| crystal | symmetry | method | remark | result |
|---|---|---|---|---|
| orthorhombic ScSbS3 | Pnma, #62 | r2SCAN meta-GGA | - | total spin moment 0.00 μB/formula unit |
| hexagonal EuAuGe | P-6m2, #187 | DFT (PBEsol) | other calculations of this phase find no net moment | net magnetic moment 6.85 μB per formula unit |
| hexagonal La3FeInS7 | P63, #173 | r2SCAN meta-GGA | not the ground state | total spin moment 4.00 μB per formula unit |
| monoclinic Ca2FeSbO6 | P21/c, #14 | r2SCAN+U | - | net moment per formula unit 0.00 μB |
| monoclinic CrAs2O7 | P21, #4 | r2SCAN+U | - | magnetic moment per formula unit 2.0 μB |
| Rb2Mo3O10 | C2/c | r2SCAN meta-GGA | - | magnetic moment 0.00 μB/formula unit |
| cubic Sr3PI3 | I4132, #214 | HSE06 hybrid DFT | - | magnetic moment per formula unit 0.00 μB |
| orthorhombic CrNiSi2 | Pnnm, #58 | r2SCAN meta-GGA | - | net moment 0.00 μB/formula unit |